DFT results

PBEsol run on Cu3Si in Fm-3m finished: cell volume = 186.1 Å³, number of atoms in the cell = 16
r²SCAN run on Mn4Cu3Sn in R-3m finished: unit cell volume (hexagonal axes) = 345.4 Å³, number of formula units Z = 3, volume per atom = 14.39 Å³
r2SCAN+rVV10 run on MnNbV2O6 in R3 finished: cell volume (hexagonal axes, 30 atoms) = 324.0 Å³
rev-vdW-DF2 run on Zr3TiSe2Te6 in P2/m finished: unit cell volume = 336.0 Å³, number of formula units Z = 1
N12 run on SC16 GaAs finished: cell volume V (Z = 8) = 330.4 Å³
r2SCAN+rVV10 run on Zn3P2S8 in P-4n2 finished: volume of the unit cell (26 atoms) = 545.5 Å³
PBE+D3(BJ) run on SiS2 in P4_2/nmc finished: unit cell volume = 122.8 Å³, number of atoms in the cell = 6, volume per atom = 20.47 Å³
r²SCAN run on Li3Zn5Ag6 in Amm2 finished: volume of the unit cell = 425.1 Å³, number of atoms in the cell = 28